DFT results

crystal  space group  method  magnetic moment per formula unit [μB]
Y$_2$Zn$_2$InH$_2$  P4bm  r2SCAN  0.00